DFT (PBEsol) run on Ga3Mo2Zr3B in P6_3/mcm finished: net magnetic moment per f.u. = 0.00 μ_B
r2SCAN meta-GGA run on Be8CaN6 in I4/mmm finished: net magnetic moment = 0.00 μB per formula unit
r2SCAN+rVV10 run on Ag4HgGe2S7 in Cc finished: net moment = 0.00 μB/formula unit
DFT (PBEsol) run on MnB4 in Immm (remark: other calculations of this phase find no net moment) finished: magnetic moment = 0.53 μB per formula unit